First-principles data

Calculations on hexagonal YHf3N4 (P6_3/mmc) with r2SCAN, from the Fermi surface yield an average plasma frequency of 5.28 eV. Calculations on FeCoP2 (Pmn21) with r2SCAN, from the Fermi surface yield an average plasma frequency of 3.13 eV.